Computed values

Task: estimate the r²SCAN result for Ti6Co5Zn (Immm).
Answer: density of states at the Fermi level 0.59 per eV per atom

Q: What does r²SCAN+rVV10 with HSE06 band edges give for a missing Cd atom (V$_{Cd}$) in Cd$_{3}$BeTe$_{4}$ (No. 215) (remark: further charges may be stable)?
A: The transition level ε(0/+2) measured from the VBM is 0.00 eV, the transition level ε(0/+2) measured down from the CBM is 2.09 eV, the transition level ε(-2/-1) measured from the VBM is 0.80 eV and the transition level ε(-2/-1) measured down from the CBM is 1.30 eV.

Q: What does r²SCAN give for FeCo$_{6}$Al$_{5}$ (No. 65)?
A: The logarithmic volume derivative of the magnetic moment is 1.44 and the bulk modulus of elasticity is 180 GPa.

Q: What does r²SCAN give for LaSc$_{2}$Au$_{3}$ (No. 123)?
A: The optical dielectric constant (real part, 633 nm) is -3.2 and the ε″(633 nm) is 9.5.

Q: What does TASK give for Cd$_{2}$HgSSe$_{2}$ (100) (No. 119) (4.3 Å thin film)?
A: The CBM depth below vacuum is 3.25 eV.

Q: What does r²SCAN give for GdRuO4 (P-1) (at 600 K)?
A: The lattice thermal conductivity is 2.1 W/(m·K), the lattice thermal conductivity without isotope scattering is 2.1 W/(m·K), the polycrystalline lattice thermal conductivity (100 nm grain size) is 1.9 W/(m·K), the phononic thermal diffusivity is 0.68 mm²/s, the C$_{V}$ is 3.15 MJ/(m³ K) and the C$_{v}$-weighted anharmonic phonon linewidth as % of frequency is 4.9.

Task: estimate the r²SCAN result for BaTm$_{2}$O$_{4}$ (No. 62).
Answer: phonon contribution to the Helmholtz free energy (T = 50 K) 50 meV atom⁻¹, phonon contribution to the Helmholtz free energy (T = 100 K) 48 meV atom⁻¹, phonon contribution to the Helmholtz free energy (T = 200 K) 35 meV atom⁻¹, phonon contribution to the Helmholtz free energy (T = 298 K) 14 meV atom⁻¹, phonon contribution to the Helmholtz free energy (T = 600 K) -91 meV atom⁻¹ and phonon contribution to the Helmholtz free energy (T = 1000 K) -288 meV atom⁻¹

Q: What does r²SCAN give for Pd3Au3Al2 (P-62m)?
A: The formation energy is -0.51 eV atom⁻¹.

Q: What does r²SCAN+rVV10 give for CaAcPTe (No. 160)?
A: The energy above the convex hull is 49 meV atom⁻¹, the cohesive energy is 4.81 eV atom⁻¹, the D$_{calc}$ is 5.59 g/cc and the formation energy per atom including spin-orbit coupling is -1.783 eV atom⁻¹.

Task: estimate the r²SCAN+rVV10 result for Sr$_{2}$RhIrSi$_{2}$ (No. 115).
Answer: zz component of the Sr electric-field-gradient tensor in its principal axis system -4.13 ×10²¹ V/m², Sr quadrupolar asymmetry parameter η$_{Q}$ 0.07, Sr NQCC (absolute value) 30.5 MHz, maximum strontium nuclear quadrupole resonance (NQR) frequency 5.08 MHz and Rh quadrupolar asymmetry parameter η$_{Q}$ 0.00

Task: estimate the r²SCAN result for Sc$_{2}$CoIrSi$_{2}$ (No. 26).
Answer: compression modulus 142 GPa

Q: What does r²SCAN give for Nb$_{2}$Rh$_{3}$Pt$_{3}$ (No. 47)?
A: The calculated band gap E$_{g}$ is 0.00 eV.

Task: estimate the r²SCAN result for CaCr$_{2}$P$_{2}$ (No. 139).
Answer: elastic constant C$_{11}$ 140 GPa, elastic constant C$_{12}$ 33.9 GPa, elastic constant C$_{13}$ 43.8 GPa, elastic constant C$_{33}$ 80.6 GPa, elastic constant C$_{44}$ 31.3 GPa and elastic constant C$_{66}$ 45.6 GPa

Task: estimate the r²SCAN shifted to the HSE06 gap result for Ag$_{2}$MgGeS$_{4}$ (No. 82).
Answer: calculated absorption onset relative to the band gap 0.11 eV, direct-transition absorption onset at α = 10 × 10⁴ cm⁻¹ 3.29 eV, α$_{direct}$ at λ = 589 nm 0.00 per μm and theoretical maximum power conversion efficiency of a 0.5 μm thick solar cell from direct absorption 11.5 %

Task: estimate the r²SCAN result for Ba2RhAu3Sn4 (P-4m2).
Answer: hyperbolic bandwidth 0.00 eV and average imaginary part of the interband relative permittivity (800–2500 nm) 31

Q: What does r²SCAN with spin–orbit coupling give for electrons in ScRh3C (Pm-3m) (remark: The undoped crystal's own electrons and holes change the coefficient by 10 μV/K or more up to 10²¹ per cm³ at 300 K, up to 10²¹ at 600 K and up to 10²¹ at 900 K, and the second set's often at heavier doping and lower temperature too. Those values, of which some even have their sign reversed, hang on the overlap, and on giving electrons and holes the same relaxation time. r2SCAN can close a real gap. HSE06 gives these bands no gap)?
A: The Seebeck coefficient S at T = 600 K and doping concentration 1e+18 cm⁻³ is 33 μV/K, the Seebeck coefficient S at T = 600 K and doping concentration 1e+19 cm⁻³ is 31 μV/K, the Seebeck coefficient S at T = 600 K and doping concentration 1e+20 cm⁻³ is 14 μV/K and the Seebeck coefficient S at T = 600 K and doping concentration 1e+21 cm⁻³ is -60 μV/K.

Q: What does r²SCAN+U give for CsTl$_{2}$PuI$_{6}$ (No. 146)?
A: The cell volume per atom is 51.6 Å³/atom.

Task: estimate the r²SCAN with spin–orbit coupling result for p-type conduction in t-barium tin tetrafluoride.
Answer: (S²σ/τ)_max at T = 300 K 23 ×10¹⁰ W/(m K² s), (S²σ/τ)_max at T = 600 K 36 ×10¹⁰ W/(m K² s) and (S²σ/τ)_max at T = 900 K 40 ×10¹⁰ W/(m K² s)

Q: What does r²SCAN give for CaAg3Zn (I4mm)?
A: The density of states at the Fermi level is 0.39 per eV per atom.

Q: What does HSE12s give for a neutral Zr vacancy (site 1 of 2) in Zr8ZnN4 (P-1) (26-atom cell)?
A: The N(E) within ~0.4 eV of E$_{F}$ is 0.495 states/eV per atom.

Q: What does r²SCAN give for Rb$_{2}$Nb(IO$_{3}$)$_{6}$ (No. 148)?
A: The electron occupation of the 4p subshell per rubidium atom is 6.0, the barycentre of the filled part of the Rb 4p band referenced to the valence band edge E$_{v}$ is -11.05 eV, the electron occupation of the 4d subshell per niobium atom is 2.7, the barycentre of the filled part of the Nb 4d band referenced to the valence band edge E$_{v}$ is -5.19 eV, the electron occupation of the 5p subshell per iodine atom is 2.1 and the barycentre of the filled part of the I 5p band referenced to the valence band edge E$_{v}$ is -7.75 eV.

Q: What does r²SCAN+rVV10 give for MnC12N4H8Se2Cl2 (P-1, #2)?
A: The elastic constant C$_{11}$ is 32.4 GPa, the elastic constant C$_{12}$ is 9.1 GPa, the elastic constant C$_{13}$ is 8.3 GPa, the elastic constant C$_{22}$ is 30.9 GPa, the elastic constant C$_{23}$ is 14.2 GPa and the elastic constant C$_{33}$ is 41.7 GPa.

Task: estimate the r²SCAN with spin–orbit coupling result for p-type conduction in Zn$_{2}$Si$_{2}$As$_{3}$P (No. 5).
Answer: maximum PF/τ at 300 K with a Seebeck coefficient of at least 100 μV/K in magnitude 9.1 ×10¹⁰ W/(m K² s) and maximum PF/τ at 600 K with a Seebeck coefficient of at least 100 μV/K in magnitude 39 ×10¹⁰ W/(m K² s)

Task: estimate the r²SCAN result for CaAg$_{2}$F$_{5}$ (No. 60).
Answer: average Bader charge of Ag 1.03 e, average Bader charge of Ca 1.66 e and average Bader charge of F -0.74 e